First-principles data

r2SCAN gives SrNiPdP2 (I-4m2) a 400–700 nm absorption cross section per volume of a sphere in water in the small-particle limit of 19 μm²/μm³ and a 700–1350 nm absorption cross section per volume of a sphere in water in the small-particle limit of 9.9 μm²/μm³.